Boltzmann transport at a constant relaxation time (r2SCAN's bands fitted to HSE06's, with spin-orbit coupling) run on Li3N (space group P6/mmm) finished: peak thermoelectric power factor (PF) for electrons at 600 K with a constant relaxation time of 10 fs = 29.8 μW/(cm K²), best-axis power factor S²σ at optimal electron doping at 600 K for a relaxation time of 10 fs = 36.0 μW/(cm K²), peak thermoelectric power factor (PF) for holes at 600 K with a constant relaxation time of 10 fs = 41.6 μW/(cm K²), maximum p-type power factor along the best axis at 600 K (τ = 10 fs) = 59.4 μW/(cm K²), inertial (conductivity) effective mass at 10²¹ electrons/cm³ and 600 K = 0.45 m_e, thermopower at 600 K for electron doping of 10²¹ cm⁻³ within the constant scattering time approximation = -64 μV K⁻¹